DFT results

formula & symmetry & theory & result \\
\hline
CsLiPuSe3 & Cmcm & r2SCAN+rVV10 & unit cell volume 710.2 Å³; number of formula units Z 4 \\
YAu3B2 & P6/mmm & DFT (PBEsol) & volume of the conventional unit cell (Z = 1) 90.76 Å³; volume per atom 15.13 Å³ \\